Calculated properties

HgCd$_2$S$_3$ (P3m1); Stillinger-Weber (force field); cell volume V 149.6 Å³; number of formula units Z 1
Mg$_4$LaSi$_3$ (P4/mmm); PBEsol; cell volume V 168.0 Å³; number of atoms in the cell 8
RuCuSr$_2$O$_6$ (Cm); r2SCAN; cell volume V (20 atoms) 238.0 Å³
Mg$_2$CaPAs (P3m1); PET-OMAD-S (machine-learned potential); cell volume V 109.9 Å³; number of formula units Z 1; volume per atom 21.99 Å³
PdPtTe$_2$S$_2$ (Pm); optB88-vdW; cell volume V 133.9 Å³; number of atoms in the cell 6
NiZrSi (Pnma); r2SCAN; cell volume V (12 atoms) 178.2 Å³
K$_4$Na$_2$AsBi (P$\bar{6}$m2); HSE06; cell volume V (Z = 1) 288.7 Å³; volume per atom 36.09 Å³
Th$_2$ICl$_7$ (C2); r²SCAN+rVV10; cell volume V 617.6 Å³; number of atoms in the cell 20
Hg$_3$PtSe$_3$Te (P4/mmm); PBEsol; cell volume V 179.0 Å³; number of atoms in the cell 8
Sn2S3 (C2/m); BEEF-vdW; cell volume V 255.0 Å³; number of atoms in the cell 10
Ga2Sn2S5 (Pna21); OFR2; cell volume V (Z = 4) 836.6 Å³
Ti3CoPd2Ge3 (Amm2); r2SCAN; cell volume V (18 atoms) 267.8 Å³